## Pd5In (P-62m)
r2SCAN meta-GGA results
small-sphere absorption in water over the 400–700 nm range: 19 μm²/μm³
small-sphere absorption in water over the 700–1350 nm range: 4.3 μm²/μm³

## La₂SiO (P4/nmm), spin-orbit: if heavy
r2SCAN meta-GGA results
Allen-Dynes logarithmic average frequency ωln (r2SCAN, any SOC correction included): 14.4 meV
λ × mean-squared phonon energy from r2SCAN (SOC correction included, if any): 168 meV²

## Cr₄Al₁₃Ge₄ (F4̄3m)
r2SCAN meta-GGA results
mean atomic volume: 15.7 A^3/atom

## V₂AgGa (P4/mmm)
MACE-MPA-0 (machine-learned potential) results
lowest zone-center optical phonon frequency (negative if imaginary): 113.5 cm⁻¹